Simulation summary

DyAu2Al2 in P4/nmm, (112) surface by r2SCAN (remark: on (112), N next to Al and Dy, H to Au and Dy) => r2SCAN NH₃* dissociation barrier 1.12 eV, r²SCAN transition state energy for dissociative chemisorption of NH₃ -0.09 eV